{"compound": "Fe2TcAl", "space_group": "Fm-3m", "method": "r²SCAN, by a search for non-collinear orders", "total magnetic moment allowing for noncollinear order [μB per formula unit]": 0.00}